Computed values

We ran r2SCAN on Ba4Pd3Au [Pmm2] and found that its cell volume V (Z = 1) is 251.8 Å³.
We ran r2SCAN on InCu4Au [F-43m] and found that its cell volume V (24 atoms) is 336.7 Å³.
We ran HISS+SOC on AgTi6Sb2 [P-62m] and found that its cell volume V (Z = 1) is 161.7 Å³.
When PtHfSe4 [C2/m] is calculated with LDA, the cell volume V is 267.2 Å³ and the number of atoms in the cell is 12.